Formula & Space group & Case & Functional & Result \\
\hline
zinc silicon nitride (ZnSiN2) & P3m1 & +1% biaxial strain in the (10-10) plane & GLLB-SC & conduction-band effective mass 0.26 m_e \\
trirutile-type magnesium bismuthate & - & - & DFT (r2SCAN) & density 7.81 g/cm³; decomposition energy (negative if stable) 14 meV per atom; cohesive energy (E_coh) 3.98 eV atom⁻¹ \\
Tl3HgTeO5 & P-1 & - & r2SCAN+rVV10 & E_form -0.88 eV atom⁻¹ \\
NbRuNiAl & P4mm & - & DFT (PBEsol) & softest optical mode frequency at q = 0 (negative if unstable) 145.0 1/cm \\
Mn2Ge & I4/mmm & - & DFT (r2SCAN) & E(lowest non-FM order) − E(FM) -43 meV per magnetic atom \\
La6Y3Ni6H & R-3 & no spin & DFT (r2SCAN) & E_form -0.28 eV atom⁻¹ \\
Li3ScGeO5 & P1 & gap: G0W0 & the Bethe-Salpeter equation (on r2SCAN's bands) & lowest singlet exciton binding energy from the Bethe–Salpeter equation 1.339 eV; offset above S_1 of the lowest singlet exciton that is not optically dark 0.000 meV; energy of the lowest singlet exciton relative to the lowest triplet 220.2 meV \\
TiMoN2 & Imm2 & -2.4% biaxial strain in the (001) plane, other dimensions held & r2SCAN+rVV10 & E_strained − E_unstrained 34.80 meV per atom; average in-plane stress (σ_xx + σ_yy)/2 (tensile > 0) -24.62 GPa \\
Ti4FeGe3 & I4/mcm & - & DFT (PBEsol) & E_form -0.66 eV atom⁻¹ \\
Ti2NiP2 & Pnma & - & DFT (r2SCAN) & density 5.23 g/cm³; decomposition energy (negative if stable) 8 meV per atom; cohesive energy (E_coh) 5.36 eV atom⁻¹; total density of states (TDOS) at E_F 0.27 per eV per atom \\
Cu2ZnSnS2Se2 & Fmm2 & neutral S_i, 32-atom cell, from the pure elements & MACE-MPA-0 (machine-learned potential) & energy of formation 1.64 eV \\
RhZn2 & Cmcm & - & DFT (r2SCAN) & net spin moment 0.00 μ_B/atom \\
CoPa2O6 & C2/c & - & r2SCAN+U & G-modulus 47 GPa; E 129 GPa \\
K5SbS4Cl2 & Amm2 & - & DD-r2SCANH with spin-orbit coupling & difference between the lowest direct and fundamental band gaps (E_dir − E_g) in DD-r2SCANH 0.09 eV \\
La2HgH2 & I4/mmm & - & r2SCAN with the coupling to phonons & r2SCAN Sommerfeld coefficient 8.69 mJ/(mol K²) \\
Ni3Se2S & P63/mmc & - & r2SCAN linear response, Monte Carlo & Néel point calculated by the linear-response method 626 K \\